Computed values

## Ag3(PO4)2 [P-1, #2]
r2SCAN results
elastic stiffness constant C44: 24.9 GPa
elastic stiffness constant C55: 21.0 GPa
elastic stiffness constant C66: 42.0 GPa
elastic stiffness constant C14: -9.8 GPa
elastic stiffness constant C15: 18.6 GPa
elastic stiffness constant C16: -8.5 GPa

## MgSnF6 [P312, #149]
r2SCAN results
bulk modulus B: 53 GPa

## YCoC2 [Cc, #9]
r2SCAN results
N(E_F): 0.19 per eV per atom

## TaV5Mo6 [Immm]
r2SCAN results
occupation n_5d per Ta atom: 4.0
occupied Ta 5d band centre relative to E_F: -2.28 eV
occupation n_3d per V atom: 3.9
occupied V 3d band centre relative to E_F: -1.57 eV
occupation n_4d per Mo atom: 5.4
occupied Mo 4d band centre relative to E_F: -2.12 eV